Calculations on Sc₂SbS (#160) with r2SCAN yield an occupation n_3p per S atom of 4.8 and a S 3p-band center vs. E_F (occupied states) of -5.20 eV.

Calculations on NiRhBO₅ (#2) with r2SCAN+U yield an occupation n_3d per Ni atom of 8.2, a Ni 3d-band center vs. E_F (occupied states) of -3.29 eV, an occupation n_4d per Rh atom of 6.9, a Rh 4d-band center vs. E_F (occupied states) of -3.72 eV, an occupation n_2p per B atom of 0.9 and a B 2p-band center vs. E_F (occupied states) of -5.95 eV.

Calculations on Sc₃Te₃Se (#214) with r2SCAN+rVV10 yield an occupation n_4p per Se atom of 4.8 and a Se 4p-band center vs. E_F (occupied states) of -5.01 eV.

With r2SCAN, we obtain for ScCuAu (#107) an occupation n_3d per Sc atom of 2.0, a Sc 3d-band center vs. E_F (occupied states) of -2.41 eV, an occupation n_3d per Cu atom of 9.7, a Cu 3d-band center vs. E_F (occupied states) of -2.97 eV, an occupation n_5d per Au atom of 9.6 and an Au 5d-band center vs. E_F (occupied states) of -5.25 eV.

With r2SCAN, we obtain for Nb₂V₂W (#63) an occupation n_4d per Nb atom of 4.3, a Nb 4d-band center vs. E_F (occupied states) of -1.99 eV, an occupation n_3d per V atom of 3.9, a V 3d-band center vs. E_F (occupied states) of -1.42 eV, an occupation n_5d per W atom of 5.0 and a W 5d-band center vs. E_F (occupied states) of -2.09 eV.

With r2SCAN, we obtain for Sr₂Co₂Ge₂C (#12) an occupation n_3d per Co atom of 7.9, a Co 3d-band center vs. E_F (occupied states) of -2.36 eV, an occupation n_4s per Ge atom of 1.6, a Ge 4s-band center vs. E_F (occupied states) of -8.71 eV, an occupation n_4p per Ge atom of 3.4 and a Ge 4p-band center vs. E_F (occupied states) of -2.60 eV.

With r2SCAN+rVV10, we obtain for Ba₄GeI₄ (#12) an occupation n_5p per Ba atom of 6.0, a band center ε_5p − E_VBM of occupied Ba states of -14.13 eV, an occupation n_4s per Ge atom of 1.7, a band center ε_4s − E_VBM of occupied Ge states of -6.60 eV, an occupation n_4p per Ge atom of 4.5 and a band center ε_4p − E_VBM of occupied Ge states of -0.38 eV.

Calculations on TaIrPd (Cmcm) with r2SCAN yield an occupation n_5d per Ta atom of 3.8, a Ta 5d-band center vs. E_F (occupied states) of -3.35 eV, an occupation n_5d per Ir atom of 7.9, an Ir 5d-band center vs. E_F (occupied states) of -3.53 eV, an occupation n_4d per Pd atom of 9.2 and a Pd 4d-band center vs. E_F (occupied states) of -3.40 eV.

With r2SCAN+rVV10, we obtain for C44H28 (P-1) an occupation n_2p per C atom of 3.1, a band center ε_2p − E_VBM of occupied C states of -5.71 eV, an occupation n_1s per H atom of 0.7 and a band center ε_1s − E_VBM of occupied H states of -6.31 eV.

Calculations on rutile NiF₂ (#136) with r2SCAN+U yield an occupation n_3d per Ni atom of 8.1, a band center ε_3d − E_VBM of occupied Ni states of -1.72 eV, an occupation n_2p per F atom of 5.7 and a band center ε_2p − E_VBM of occupied F states of -3.37 eV.

With r2SCAN, we obtain for MnRh2Zn (P4/mmm) an occupation n_3d per Mn atom of 5.5, a Mn 3d-band center vs. E_F (occupied states) of -2.75 eV, an occupation n_4d per Rh atom of 8.6, a Rh 4d-band center vs. E_F (occupied states) of -2.39 eV, an occupation n_3d per Zn atom of 10 and a Zn 3d-band center vs. E_F (occupied states) of -6.90 eV.

With r2SCAN, we obtain for PtP2 (Pnnm) an occupation n_5d per Pt atom of 8.6, a band center ε_5d − E_VBM of occupied Pt states of -5.29 eV, an occupation n_3p per P atom of 3.5 and a band center ε_3p − E_VBM of occupied P states of -4.84 eV.

Calculations on LiBa₂Ag₃Sb₄ (#115) with r2SCAN+rVV10 yield an occupation n_5p per Sb atom of 4.2 and a Sb 5p-band center vs. E_F (occupied states) of -2.32 eV.

With r2SCAN, we obtain for Y₄PtPS₂ (#10) an occupation n_3p per S atom of 4.7 and a S 3p-band center vs. E_F (occupied states) of -4.89 eV.

With r2SCAN+U, we obtain for YCrUO6 (P-31c) an occupation n_5f per U atom of 2.4, a band center ε_5f − E_VBM of occupied U states of -2.51 eV, an occupation n_2p per O atom of 4.7 and a band center ε_2p − E_VBM of occupied O states of -2.96 eV.

With r2SCAN, we obtain for Ra2Pb3O8 (C2/m) an occupation n_6s per Pb atom of 1.0, a band center ε_6s − E_VBM of occupied Pb states of -6.43 eV, an occupation n_6p per Pb atom of 0.9, a band center ε_6p − E_VBM of occupied Pb states of -2.80 eV, an occupation n_2p per O atom of 5.0 and a band center ε_2p − E_VBM of occupied O states of -1.46 eV.

With r2SCAN, we obtain for EuAgW₂O₈ (#12) an occupation n_5d per W atom of 3.1, a band center ε_5d − E_VBM of occupied W states of -4.56 eV, an occupation n_2p per O atom of 4.8 and a band center ε_2p − E_VBM of occupied O states of -2.87 eV.

Calculations on Rb₆Au₂S (#58) with r2SCAN yield an occupation n_4p per Rb atom of 6.0, a Rb 4p-band center vs. E_F (occupied states) of -12.96 eV, an occupation n_5d per Au atom of 9.9, an Au 5d-band center vs. E_F (occupied states) of -4.02 eV, an occupation n_3p per S atom of 5.4 and a S 3p-band center vs. E_F (occupied states) of -2.11 eV.

With r2SCAN, we obtain for ZnGaAlS₄ (#82) an occupation n_3p per S atom of 4.8 and a band center ε_3p − E_VBM of occupied S states of -2.18 eV.

With r2SCAN+rVV10, we obtain for C₁₅H₁₆N₂O₂ (#4) an occupation n_2p per C atom of 2.7, a band center ε_2p − E_VBM of occupied C states of -5.54 eV, an occupation n_1s per H atom of 0.7, a band center ε_1s − E_VBM of occupied H states of -6.12 eV, an occupation n_2p per O atom of 4.4 and a band center ε_2p − E_VBM of occupied O states of -4.51 eV.

With r2SCAN, we obtain for Y₇O₆F₉ (#5) an occupation n_4d per Y atom of 1.1, a band center ε_4d − E_VBM of occupied Y states of -3.01 eV, an occupation n_2p per O atom of 4.9, a band center ε_2p − E_VBM of occupied O states of -1.52 eV, an occupation n_2p per F atom of 5.6 and a band center ε_2p − E_VBM of occupied F states of -4.22 eV.

With r2SCAN, we obtain for Pd₈AgTe₂ (#8) an occupation n_5p per Te atom of 3.9 and a Te 5p-band center vs. E_F (occupied states) of -5.33 eV.

With r2SCAN+rVV10, we obtain for AuTe2I (Pmma) an occupation n_5p per I atom of 5.5 and an I 5p-band center vs. E_F (occupied states) of -2.00 eV.

Calculations on Ba₄GeP (#141) with r2SCAN yield an occupation n_3p per P atom of 4.9 and a P 3p-band center vs. E_F (occupied states) of -2.28 eV.

Calculations on RhIr₂Cu (#99) with r2SCAN yield an occupation n_4d per Rh atom of 8.3, a Rh 4d-band center vs. E_F (occupied states) of -2.87 eV, an occupation n_5d per Ir atom of 7.9, an Ir 5d-band center vs. E_F (occupied states) of -3.84 eV, an occupation n_3d per Cu atom of 9.7 and a Cu 3d-band center vs. E_F (occupied states) of -2.86 eV.

With r2SCAN, we obtain for Hf₂NbFe₅B₂ (#127) an occupation n_2p per B atom of 2.7 and a B 2p-band center vs. E_F (occupied states) of -3.97 eV.

With r2SCAN+rVV10, we obtain for C₁₈H₁₄O (#2) an occupation n_2p per C atom of 2.8, a band center ε_2p − E_VBM of occupied C states of -4.72 eV, an occupation n_1s per H atom of 0.7, a band center ε_1s − E_VBM of occupied H states of -5.60 eV, an occupation n_2p per O atom of 4.6 and a band center ε_2p − E_VBM of occupied O states of -3.13 eV.

With r2SCAN, we obtain for FrTe2O6 (R-3m) an occupation n_5s per Te atom of 0.9, a band center ε_5s − E_VBM of occupied Te states of -10.22 eV, an occupation n_5p per Te atom of 1.3, a band center ε_5p − E_VBM of occupied Te states of -6.97 eV, an occupation n_2p per O atom of 4.9 and a band center ε_2p − E_VBM of occupied O states of -3.78 eV.

Calculations on C₃H₄N₆O (#14) with r2SCAN+rVV10 yield an occupation n_2p per N atom of 3.0 and a band center ε_2p − E_VBM of occupied N states of -4.75 eV.

With r2SCAN+U, we obtain for TlNpNbO₆ (#163) an occupation n_6s per Tl atom of 1.9, a band center ε_6s − E_VBM of occupied Tl states of -2.37 eV, an occupation n_6p per Tl atom of 0.4, a band center ε_6p − E_VBM of occupied Tl states of -3.10 eV, an occupation n_6d per Np atom of 1.6 and a band center ε_6d − E_VBM of occupied Np states of -3.96 eV.

With r2SCAN, we obtain for LaAu₃ (#225) an occupation n_5d per La atom of 2.3, a La 5d-band center vs. E_F (occupied states) of -3.37 eV, an occupation n_4f per La atom of 0.2, a La 4f-band center vs. E_F (occupied states) of -2.93 eV, an occupation n_5d per Au atom of 9.7 and an Au 5d-band center vs. E_F (occupied states) of -4.44 eV.

With r2SCAN, we obtain for ScHfFeRh (#99) an occupation n_4d per Rh atom of 8.4 and a Rh 4d-band center vs. E_F (occupied states) of -3.08 eV.